Ni3Sn(PO4)4 [Pm] was studied in r2SCAN+U, where its nearest-neighbour P–O distance equals 1.50 angstrom, its nearest-neighbour Ni–O distance equals 1.90 angstrom and its nearest-neighbour Sn–O distance equals 2.00 angstrom. triclinic C16H20Cl2CuN8O6 [P-1, #2] was studied in r2SCAN+rVV10, where its nearest-neighbour O–H distance equals 0.97 angstrom, its nearest-neighbour C–H distance equals 1.08 angstrom, its nearest-neighbour C–O distance equals 1.22 angstrom, its nearest-neighbour C–N distance equals 1.32 angstrom, its nearest-neighbour Cu–N distance equals 1.96 angstrom and its nearest-neighbour H–Cl distance equals 2.22 angstrom. Within r2SCAN+rVV10, monoclinic GaICl [C2/m, #12] is found to have a nearest-neighbour Ga–Cl distance of 2.15 angstrom and a nearest-neighbour Ga–I distance of 2.68 angstrom. triclinic C9H10N3O9Sm [P-1, #2] was studied in r2SCAN+rVV10, where its nearest-neighbour O–H distance equals 0.97 angstrom, its nearest-neighbour N–H distance equals 1.03 angstrom, its nearest-neighbour C–H distance equals 1.08 angstrom, its nearest-neighbour C–O distance equals 1.25 angstrom, its nearest-neighbour N–N distance equals 1.30 angstrom and its nearest-neighbour C–N distance equals 1.35 angstrom. Within r2SCAN+U, Sr2FeO3F [P4/nmm] is found to have a nearest-neighbour Fe–O distance of 1.91 angstrom, a nearest-neighbour Sr–O distance of 2.46 angstrom and a nearest-neighbour Sr–F distance of 2.48 angstrom. monoclinic KMo3O6(PO4)2 [P21/m, #11] was studied in r2SCAN+U, where its nearest-neighbour P–O distance equals 1.52 angstrom, its nearest-neighbour Mo–O distance equals 1.67 angstrom and its nearest-neighbour K–O distance equals 2.71 angstrom. Within r²SCAN, YTi6Ge4 [R-3m] is found to have a nearest-neighbour Ti–Ge distance of 2.70 angstrom and a nearest-neighbour Y–Ge distance of 2.77 angstrom. monoclinic Y6Ni2S [P21/c, #14] was studied in r²SCAN, where its nearest-neighbour Y–S distance equals 2.67 angstrom and its nearest-neighbour Y–Ni distance equals 2.74 angstrom. Within r²SCAN, cubic CoSeS [P213, #198] is found to have a nearest-neighbour Se–S distance of 2.27 angstrom and a nearest-neighbour Co–S distance of 2.34 angstrom. hexagonal Tb6FeBi2 [P-62m, #189] was studied in r2SCAN+rVV10, where its nearest-neighbour Tb–Fe distance equals 2.86 angstrom and its nearest-neighbour Tb–Bi distance equals 3.27 angstrom. Sc3IrC4 [C2/m] was studied in r²SCAN, where its nearest-neighbour C–C distance equals 1.44 angstrom, its nearest-neighbour Ir–C distance equals 2.17 angstrom and its nearest-neighbour Sc–C distance equals 2.33 angstrom. monoclinic Fe2RhBr8 [Cm, #8] was studied in r2SCAN+U+rVV10, where its nearest-neighbour Fe–Br distance equals 2.30 angstrom and its nearest-neighbour Rh–Br distance equals 2.48 angstrom. Within r²SCAN, monoclinic Y2RhGeSi [C2/m, #12] is found to have a nearest-neighbour Si–Si distance of 2.45 angstrom, a nearest-neighbour Rh–Si distance of 2.46 angstrom, a nearest-neighbour Rh–Ge distance of 2.50 angstrom, a nearest-neighbour Y–Ge distance of 3.00 angstrom and a nearest-neighbour Y–Si distance of 3.00 angstrom. Within r²SCAN, tetragonal ordered Mg2.5Zn0.5Au2 [P4/mmm, #123] is found to have a nearest-neighbour Mg–Au distance of 2.79 angstrom and a nearest-neighbour Mg–Zn distance of 2.85 angstrom. Within r²SCAN, tetragonal ordered AgGa0.5Al0.5O2 [I-4, #82] is found to have a nearest-neighbour Al–O distance of 1.76 angstrom, a nearest-neighbour Ga–O distance of 1.84 angstrom and a nearest-neighbour Ag–O distance of 2.39 angstrom. Within r2SCAN+rVV10, BaIrAuBi2 [P21/m] is found to have a nearest-neighbour Ir–Bi distance of 2.68 angstrom, a nearest-neighbour Au–Bi distance of 2.92 angstrom and a nearest-neighbour Ba–Au distance of 3.42 angstrom.